| formula | symmetry | method | remark | E_form [eV per atom] |
|---|---|---|---|---|
| TiPtO4 | Imm2 | HSE06+D3(BJ) | doubtful: it includes the strain energy of another functional's geometry | -1.83 |
| rhombohedral KBa3RhO6 | R-3c | r2SCAN | - | -2.15 |
| cubic Mo3Ir | Pm-3n | r2SCAN | - | -0.10 |
| tetragonal Zn2GeTe4 | I-42m | HSE06 | - | -0.37 |
| monoclinic HoNbO3 | P2_1 | r2SCAN+U | - | -3.45 |
| tetragonal La2AgGa | P4/mmm | r2SCAN | - | -0.46 |
| orthorhombic Mg5Ga3 | Cmmm | r2SCAN | - | -0.11 |
| monoclinic Cs3Sc2HfTe6 | C2/m | r2SCAN+rVV10 | - | -1.34 |
| monoclinic MgSnN2 | Cm | vdW-DF2 | - | -0.38 |
| tetragonal HfPt5Si | P4/mmm | r2SCAN | - | -1.03 |
| Ta3HgN | Cmcm | SOGGA11 | doubtful: it includes the strain energy of another functional's geometry | -0.47 |
| hexagonal TaW2N3 | P6_3mc | PBEsol | - | -0.38 |